Simulation summary

At the GGA-PBEsol level, Ba2Na4Sn2SeS5Te2 (space group Cm, no. 8) shows a mean distance from the Na site to its first shell of neighbours of 2.953 Å.